DFT-r2SCAN predicts that B₂Ta₂Tc(0 0 1) surface (Pmmn, orthorhombic) (remark: on (001), with the saddle 0.68 eV below the gas) has a barrier to splitting gaseous N2 in r2SCAN of 0.00 eV.